Within SevenNet-l3i5 (machine-learned potential), Al$_{5}$RhZr [P4/mmm, #123] is found to have a unit cell volume (7 atoms) of 121.9 Å³ and a volume per atom of 17.41 Å³.

MnLiCs$_{2}$Cl$_{6}$ [I4/mmm, #139] was studied in r2SCAN+U+rVV10, where its unit cell volume equals 515.8 Å³, its number of formula units Z equals 2 and its volume per atom equals 25.79 Å³.

B2 AgSc was studied in optB88-vdW, where its unit cell volume equals 39.86 Å³ and its number of atoms in the cell equals 2.

Within r2SCAN, CrW$_{5}$P$_{2}$ [P$\bar{4}$m2, #115] is found to have a unit cell volume of 113.4 Å³ and a number of formula units Z of 1.

Within r2SCAN, V2RuAg [P4/nmm] is found to have a unit cell volume of 115.3 Å³ and a number of atoms in the cell of 8.

Within PBEsol, CuSr$_{2}$O$_{4}$ [I4/mmm, #139] is found to have a unit cell volume (Z = 2) of 179.0 Å³ and a volume per atom of 12.79 Å³.

C$_{10}$H$_{16}$CoO$_{10}$ [P$\bar{1}$, #2] was studied in r2SCAN+U+rVV10, where its unit cell volume equals 311.5 Å³ and its number of formula units Z equals 1.

InCuPd [P3m1, #156] was studied in LDA, where its unit cell volume (6 atoms) equals 89.84 Å³.

calcite LuBO3 [R-3c] was studied in r2SCAN, where its unit cell volume (hexagonal axes, Z = 6) equals 338.1 Å³.

PtCo$_{4}$Ru$_{2}$Ge$_{2}$Si$_{2}$ [P3m1, #156] was studied in PBEsol, where its unit cell volume equals 142.2 Å³, its number of formula units Z equals 1 and its volume per atom equals 12.93 Å³.

trigonal Se [P3$_{2}$21, #154] was studied in r2SCAN+rVV10 (remark: doubtful: it relaxed to a cell whose proportions differ from the given one's by over 8%), where its unit cell volume (3 atoms) equals 80.47 Å³ and its volume per atom equals 26.82 Å³.

AgMgCaSr [F$\bar{4}$3m, #216] was studied in r2SCAN, where its unit cell volume equals 487.5 Å³ and its number of atoms in the cell equals 16.

Co$_{2}$RbSe$_{2}$ [I4/mmm, #139] was studied in r2SCAN (remark: doubtful: it relaxed to a cell whose proportions differ from the given one's by over 8%), where its unit cell volume (10 atoms) equals 219.2 Å³.

CaSiOSe$_{2}$ [P2$_{1}$2$_{1}$2$_{1}$, #19] was studied in HSE06, where its unit cell volume (Z = 4) equals 449.9 Å³.

Within GFN1-xTB (tight binding), ordered Sn$_{0.6}$Ge$_{0.4}$ [Imma, #74] is found to have a unit cell volume of 589.4 Å³ and a number of atoms in the cell of 20.

TiAg$_{2}$CdS$_{4}$ [I$\bar{4}$, #82] was studied in MACE-MPA-0 (machine-learned potential), where its unit cell volume equals 388.3 Å³ and its number of atoms in the cell equals 16.

Within r2SCAN, Pt$_{5}$Li$_{11}$ [Pm$\bar{3}$m, #221] is found to have a unit cell volume of 212.0 Å³ and a number of formula units Z of 1.

In$_{3}$YN$_{4}$ [Pm$\bar{3}$m, #221] was studied in r2SCAN, where its unit cell volume equals 106.0 Å³ and its number of formula units Z equals 1.

Within PET-MAD-S 1.6 (machine-learned potential), CuRh$_{4}$Hf$_{5}$ [P4/mmm, #123] is found to have a unit cell volume of 172.0 Å³ and a number of atoms in the cell of 10.

Within PBEsol, In$_{4}$PAs$_{2}$Sb [Cmmm, #65] is found to have a unit cell volume of 371.2 Å³ and a number of formula units Z of 2.

Within WC, ZnHg$_{3}$Se$_{2}$Te$_{2}$ [Amm2, #38] is found to have a unit cell volume of 480.4 Å³ and a number of formula units Z of 2.

Within r2SCAN, CuZnNiTeO6 [Ibca] is found to have a unit cell volume (80 atoms) of 872.8 Å³.

Within rVV10, YOI [Pmmn, #59] is found to have a unit cell volume (Z = 2) of 162.5 Å³.

AlLiRb$_{2}$F$_{6}$ [Fm$\bar{3}$m, #225] was studied in r2SCAN, where its unit cell volume (40 atoms) equals 523.3 Å³ and its volume per atom equals 13.08 Å³.